Task: estimate the r2SCAN+rVV10 result for Sr2PbCl6 (P42/mnm).
Answer: formation enthalpy -2.36 eV per atom

Task: estimate the r2SCAN+rVV10 result for Te2O3F2 (P-1, No. 2).
Answer: C24 -0.1 GPa, C25 -5.2 GPa, C26 -0.4 GPa, C34 8.3 GPa, C35 -5.7 GPa and C36 2.0 GPa

Task: estimate the PBEsol result for CdZn2Te3 (P3m1, No. 156) (under 1.5 GPa pressure) (remark: without LO-TO splitting).
Answer: highest phonon wavenumber at q = 0 (without LO–TO splitting) 194 cm-1

Task: estimate the r2SCAN result for BiNbSe2 (R-3m, No. 166).
Answer: imaginary part of the interband dielectric function at 0.5 eV 108, imaginary part of the interband dielectric function at 0.75 eV 54, imaginary part of the interband dielectric function at 1 eV 32, imaginary part of the interband dielectric function at 1.25 eV 24, imaginary part of the interband dielectric function at 1.5 eV 17 and imaginary part of the interband dielectric function at 2 eV 10

Task: estimate the r2SCAN result for Nb2V2CoNi (Amm2, No. 38) (remark: metallic, and in good metals electrons carry most of the heat).
Answer: K/G 2.57, longitudinal speed of sound 6.06 km s⁻¹, transverse sound velocity 3.07 km s⁻¹, Debye velocity 3.44 km s⁻¹, Debye characteristic temperature 427 K and theoretical minimum κL 1.2 W/m-K

Task: estimate the r2SCAN+rVV10 result for CsHgPuSe3 (Cmcm, No. 63).
Answer: spontaneous magnetization 0.31 T

Task: estimate the r2SCAN result for NbCuGeSi (P4/nmm, No. 129).
Answer: imaginary part of the interband dielectric function at 3 eV 23 and imaginary part of the interband dielectric function at 5 eV 16

Task: estimate the r2SCAN result for K3ClF6 (P21/c).
Answer: hole effective mass at 2° from the a axis 14 m_0

Q: What does r2SCAN give for ScAg2Zn6 (Immm, No. 71)?
A: The number of 3d electrons per scandium atom in filled states is 2.2, the Sc 3d-band center vs. EF (occupied states) is -1.75 eV, the number of 4d electrons per silver atom in filled states is 9.9, the Ag 4d-band center vs. EF (occupied states) is -5.20 eV, the number of 3d electrons per zinc atom in filled states is 10 and the Zn 3d-band center vs. EF (occupied states) is -7.52 eV.

Q: What does r2SCAN give for MgPtCuZn (I-4m2, No. 119)?
A: The ρλ along the worst axis is 10.7 ×10⁻¹⁶ Ω m².

Task: estimate the r2SCAN result for Co4Zn5 (I4/mmm, No. 139).
Answer: PDOS(EF) of cobalt 3d orbitals per eV per atom of Co 0.60 and PDOS(EF) of zinc 3d orbitals per eV per atom of Zn 0.009

Task: estimate the r2SCAN result for HfFe2P2 (I4/mmm, No. 139).
Answer: electronic DOS at the Fermi energy 0.39 per eV per atom

Task: estimate the PET-OMat-S (machine-learned potential) result for PbCdSn2Se4 (C2/m, No. 12) (-1.5% (010) biaxial strain).
Answer: lowest zone-centre optic mode frequency (negative when imaginary) 22.18 cm-1

Q: What does r2SCAN+rVV10 give for ordered SnTe0.5S0.5 (Pm, No. 6)?
A: The bulk elastic modulus is 25 GPa.

Q: What does r2SCAN+rVV10 give for the Mo(110)/Sr-terminated SrHfO3(101) (orthorhombic perovskite structure) interface?
A: The metal–substrate distance is 2.44 angstrom.

Task: estimate the r2SCAN result for ordered LaIn0.5Al2.5 (Amm2, No. 38).
Answer: 400–700 nm absorption cross section per volume of a sphere in water in the small-particle limit 13 μm²/μm³ and 700–1350 nm absorption cross section per volume of a sphere in water in the small-particle limit 3.6 μm²/μm³

Task: estimate the r2SCAN result for VCr2Si (Ama2).
Answer: ħω_p 3.20 eV, root-mean-square Fermi velocity 2.89 ×10⁵ m/s, interconnect figure of merit ρλ 14.7 ×10⁻¹⁶ Ω m², lowest plasma frequency ωp 2.71 eV, max. plasma freq. 3.88 eV and resistivity scaling figure of merit ρλ for the best axis 10.2 ×10⁻¹⁶ Ω m²

Task: estimate the HSE06 result for La4N2S3 (C2/m, No. 12).
Answer: clamped-ion dielectric permittivity ε(∞) 5.64, refractive index n 2.37, Δn 0.053, normal-incidence reflectance below the band gap 0.166 and αel 32.5 Å³ per formula unit

Q: What does r2SCAN give for WCo2B4 (Immm)?
A: The formation enthalpy is -0.29 eV per atom.

Q: What does r2SCAN give for ordered Hf0.5Zr0.5O2 (P21, No. 4)?
A: The average linear thermal expansion coefficient at 300 K is 6.8 ×10⁻⁶ K⁻¹, the average linear CTE (300–1000 K) is 8.1 ×10⁻⁶ K⁻¹, the mean linear CTE at 300 K (full QHA) is 7.1 ×10⁻⁶ K⁻¹, the thermodynamic Gruneisen parameter (300 K) is 1.53, the thermal pressure coefficient at 300 K is 4.2 MPa/K and the ΔVZP/V_static is 0.64 % of volume.

Q: What does PBEsol give for TiV3In2Si2 (P3m1, No. 156)?
A: The electronic density of states near the Fermi level (within about 0.2 eV) is 0.768 states/eV per atom, the spin polarization near the Fermi level is 2.12 % and the maximum site-projected spin moment is 0.060 μ_B.

Q: What does r2SCAN give for Ba2Ag3InGe4 (P-4m2, No. 115)?
A: The L* value is 74, the redness (a*) is 1, the CIE 1976 b* coordinate is -2 and the C* value in CIELAB color space is 2.

Q: What does M08-SO give for CaLaAuSSe2 (Cmcm, No. 63) (under 8 GPa pressure)?
A: The calculated smallest direct gap is 4.154 eV.

Task: estimate the r2SCAN+rVV10 result for P4/mmm BaNb7O9(001) on C2/m Ga2O3(100).
Answer: minimum atom–atom distance between film and substrate 2.14 angstrom and interface dipole potential step ΔV -1.01 eV

Q: What does r2SCAN with HSE06 band edges give for crystalline Ta3NbN4 on amorphous Al2O3 with 7 O/nm² between them (remark: a learned potential made the glass; doubtful)?
A: The hole barrier height is 2.604 eV.

Task: estimate the r2SCAN result for Ca2AgGe (P4/mmm).
Answer: imaginary part of the interband dielectric function at 3 eV 6.7 and imaginary part of the interband dielectric function at 5 eV 4.3

Q: What does r2SCAN+rVV10 give for Tl4GaI5 (I4, No. 79)?
A: The number of 6s electrons per thallium atom in filled states is 2.0, the centroid of the occupied Tl 6s PDOS (E_VBM = 0) is -4.41 eV, the number of 6p electrons per thallium atom in filled states is 1.0, the number of 4s electrons per gallium atom in filled states is 2.0, the centroid of the occupied Ga 4s PDOS (E_VBM = 0) is -3.59 eV and the number of 4p electrons per gallium atom in filled states is 1.0.

Task: estimate the r2SCAN result for VRhPt2 (P4/mmm).
Answer: PDOS(EF) of vanadium 3d orbitals per eV per atom of V 1.41, PDOS(EF) of rhodium 4d orbitals per eV per atom of Rh 1.02 and PDOS(EF) of platinum 5d orbitals per eV per atom of Pt 0.64

Q: What does HSEsol give for the (0 0 1) face of TaPd2 (I4/mmm, No. 139) (8.4 Å thick film)?
A: The electronic density of states near the Fermi level (within about 0.2 eV) is 0.733 states/eV per atom.

Task: estimate the r2SCAN with HSE06 band edges result for the point defect S_i in NdCuS2 (P21/c, No. 14) (under the most favorable growth conditions for the defect) (remark: further charges may be stable).
Answer: E_f(q = +2, EF = E_VBM) 2.18 eV, E_f(q = +1, EF = E_VBM) 1.75 eV, E_f(q = 0, EF = E_VBM) 1.51 eV and E_f(q = -2, EF = E_VBM) 5.06 eV

Q: What does r2SCAN give for Cu2Sb-type MnAlGe (P4/nmm)?
A: The electronic density of states near the Fermi level (within about 0.4 eV) is 0.346 states/eV per atom, the spin polarization near the Fermi level is 31.97 % and the maximum site-projected spin moment is 2.626 μ_B.
Experiment gives MnAlGe (P4/nmm) an ordered moment of 1.7 μB (Cu2Sb type, for Mn, M(I) site).

Q: What does r2SCAN+rVV10 give for the R-3m Y2C(10-14)/Pnma CaTiO3(001) interface?
A: The minimum atom–atom distance between film and substrate is 2.14 angstrom and the interface dipole potential step ΔV is -0.75 eV.